Computed values

[DFT (r2SCAN)] LiNbO3-type ZnGeO3 (space group R3c): unit cell volume (hexagonal axes, 30 atoms) = 285.9 Å³
[DFT-PBEsol] Cd4Se2STe (space group I-42m): cell volume (16 atoms) = 460.0 Å³
[r2SCAN+rVV10] Ca2RbBrCl4 (space group I4/mcm, #140): unit cell volume = 854.7 Å³, number of formula units Z = 4, volume per atom = 26.71 Å³
[DFT (r2SCAN)] BaMg5Ga3 (space group Cmcm): unit-cell volume = 877.0 Å³, number of formula units Z = 4
[HSE06+D3] GeCl2F3I (space group Cmce, #64) (remark: doubtful: it relaxed to a cell whose proportions differ from the given one's by over 8%): cell volume V = 1385 Å³, number of atoms in the cell = 56
[EAM (force field)] MoW5 (space group Cmmm, #65): volume of the unit cell (Z = 2) = 190.1 Å³
[rigid-ion Morse (force field)] cristobalite silicon dioxide (space group P41212, #92): volume of the conventional unit cell (Z = 4) = 159.4 Å³, volume per atom = 13.28 Å³
[DFT-PBEsol] GeSiO4 (space group C2, #5): unit cell volume = 375.4 Å³, number of atoms in the cell = 24
[DFT (r2SCAN)] α-boron: volume of the unit cell (hexagonal axes, 36 atoms) = 260.3 Å³
[MACE-MPA-0 (machine-learned potential)] GaMnSe2Br (space group P2/m, #10) (remark: not the ground state): unit cell volume = 127.2 Å³, number of formula units Z = 1
[MACE-MPA-0+D3(BJ) (machine-learned potential)] titanium orthosilicate (space group I-4, #82): volume of the conventional unit cell = 213.9 Å³, number of atoms in the cell = 12
[DFT (r2SCAN)] AlGaCo4U4 (space group P2/m, #10): unit cell volume = 156.1 Å³, number of atoms in the cell = 10
[PET-OMat-S (machine-learned potential)] wurtzite aluminium phosphide: unit-cell volume = 83.55 Å³, number of atoms in the cell = 4, volume per atom = 20.89 Å³
[DFT (LDA)] Ga2AsBi (space group R3m, #160): cell volume V (hexagonal axes) = 314.6 Å³, number of atoms in the cell = 12
[r2SCAN+rVV10] cesium hexabromoniobate(V) (space group C2/c, #15): cell volume V = 1038 Å³, number of atoms in the cell = 32
[DFT (r2SCAN)] Ru4ZrHf3Sb4 (space group P-43m, #215): unit-cell volume = 249.1 Å³, number of formula units Z = 1, volume per atom = 20.76 Å³
[PET-OMat-S (machine-learned potential)] CuAl2-type iron digermanide: conventional cell volume = 174.7 Å³, number of atoms in the cell = 12, volume per atom = 14.56 Å³
[hybrid DFT (HSE06)] Ni2CaAs2 (space group P-3m1, #164): cell volume = 89.60 Å³, number of atoms in the cell = 5
[r2SCAN+rVV10] La6PTe3S2 (space group C2/m, #12): unit cell volume (Z = 2) = 713.3 Å³, volume per atom = 29.72 Å³
[PET-OMAD-S (machine-learned potential)] CaTe (space group Pm-3m): cell volume V (Z = 1) = 57.59 Å³
[SevenNet-0 (machine-learned potential)] AuAgCl6 (space group P312): volume of the unit cell (8 atoms) = 203.8 Å³
[hybrid DFT (HSE06)] Ga23Si2As12P11 (space group P3m1, #156): volume of the unit cell (48 atoms) = 1040 Å³
[DFT-PBEsol] MnTe (space group P63/m): cell volume (Z = 6) = 267.8 Å³, volume per atom = 22.32 Å³
[PET-OMat-S (machine-learned potential)] cubic perovskite CoCaO3: volume of the conventional unit cell = 53.91 Å³, number of atoms in the cell = 5